Compound	Symmetry	Method	Result
cubanite (CuFe2S3)	-	optB88-vdW	unit cell volume (Z = 4) 432.0 Å³; volume per atom 18.00 Å³
Ag2TeS2Se	No. 36	r2SCAN meta-GGA	cell volume 643.9 Å³; number of formula units Z 4; volume per atom 26.83 Å³
C28H24N2O4Se4	No. 2	HSE06+D3	cell volume 669.7 Å³; number of formula units Z 1; volume per atom 10.80 Å³
CaBi2ZrO6	No. 148	optB88-vdW	unit cell volume (hexagonal axes) 459.9 Å³; number of atoms in the cell 30
Sc2BAlN4	No. 156	SevenNet-0 (machine-learned potential)	unit cell volume 91.80 Å³; number of atoms in the cell 8
MgAs2I2	No. 166	rev-vdW-DF2	conventional cell volume (hexagonal axes, 15 atoms) 453.9 Å³
Ag7Pt	No. 12	EAM (force field)	unit-cell volume (Z = 2) 264.0 Å³; volume per atom 16.50 Å³
TmPt3	No. 221	rev-vdW-DF2	unit cell volume (Z = 1) 67.12 Å³
BaCdOSe	P63mc	DFT (PBEsol)	conventional cell volume 196.8 Å³; number of atoms in the cell 8
YScRh5P2	No. 123	r2SCAN meta-GGA	unit cell volume 138.3 Å³; number of atoms in the cell 9
Na2LaBiSe4	No. 10	HSE06 hybrid DFT	cell volume 222.3 Å³; number of formula units Z 1
ordered AgIn0.5Al0.5SSe	No. 5	r2SCAN meta-GGA	unit cell volume (16 atoms) 391.8 Å³
ordered Sn0.5Si2.5N4	No. 6	DFT (PBEsol)	unit cell volume 158.8 Å³; number of atoms in the cell 14
Ba4ZnO5	No. 79	r2SCAN meta-GGA	cell volume (Z = 2) 383.5 Å³; volume per atom 19.18 Å³
SrMg2Pt	No. 63	r2SCAN meta-GGA	unit cell volume 398.6 Å³; number of formula units Z 4
filled skutterudite CePt4Ge12	-	r2SCAN meta-GGA	unit cell volume (34 atoms) 646.0 Å³
NaC	Immm	DFT (PBEsol)	unit cell volume (Z = 4) 139.9 Å³; volume per atom 17.49 Å³
Hf2RuIr	No. 225	DFT-LDA	volume of the conventional unit cell (Z = 4) 261.9 Å³
Ta2V2GeSi	No. 99	HSEsol	unit cell volume 86.62 Å³; number of formula units Z 1
Fr2BaCl4	No. 139	BLYP+SOC	volume of the conventional unit cell 690.7 Å³; number of atoms in the cell 14
Cd4Ag5	No. 139	SevenNet-0 (machine-learned potential)	unit-cell volume (Z = 2) 350.5 Å³; volume per atom 19.47 Å³
TaTe4	No. 124	r2SCAN meta-GGA	volume of the conventional unit cell (10 atoms) 303.9 Å³; volume per atom 30.39 Å³
RbKAgSeCl	No. 36	r2SCAN+rVV10	volume of the conventional unit cell 610.0 Å³; number of atoms in the cell 20
Pb3Hg2S4Se	No. 160	MACE-MPA-0+D3(BJ) (machine-learned potential)	conventional cell volume (hexagonal axes, Z = 3) 731.9 Å³
Cs4Cd2SnSi	No. 38	PET-OMat-S (machine-learned potential)	unit cell volume 726.8 Å³; number of formula units Z 2; volume per atom 45.43 Å³
Mo	No. 194	DFT (PBE)	unit cell volume 32.27 Å³; number of atoms in the cell 2
AsTeO4Br	No. 139	r2SCAN+rVV10	volume of the conventional unit cell 564.2 Å³; number of formula units Z 4; volume per atom 20.15 Å³
BaIn2Te3Se	No. 5	r2SCAN meta-GGA	cell volume V (Z = 2) 518.7 Å³; volume per atom 37.05 Å³
C22H12S4	No. 2	r2SCAN+D3(BJ)	cell volume V 817.0 Å³; number of formula units Z 2
ZnSc2Hf	No. 123	r2SCAN meta-GGA	unit cell volume 83.64 Å³; number of formula units Z 1
Al	No. 229	SevenNet-l3i5 (machine-learned potential)	unit cell volume 33.37 Å³; number of atoms in the cell 2; volume per atom 16.69 Å³
Sn2S3Te	No. 164	BEEF-vdW	volume of the unit cell 339.2 Å³; number of formula units Z 2